Calculated properties

compound  symmetry  case  measured  functional  result
alpha-calcium  -  external pressure of 1.5 GPa  -  r2SCAN+D3(BJ)  ⟨v_F⟩ 4.186 10⁵ m/s
indium(I) tetrafluoroborate  Pnma, no. 62  -  -  DFT-r2SCAN  net magnetic moment μ 0.00 Bohr magnetons per atom
rutile zinc fluoride  P42/mnm, no. 136  external pressure of 16 GPa  ZnF2 (P42/mnm) at ambient pressure: band gap = 7.0 eV  DFT-HSE06  calculated min. direct gap 6.237 eV
Be3ZnSe4  P-43m, no. 215  -  -  r2SCAN, of the electrons alone  RI 2.403; birefringence Δn 0.000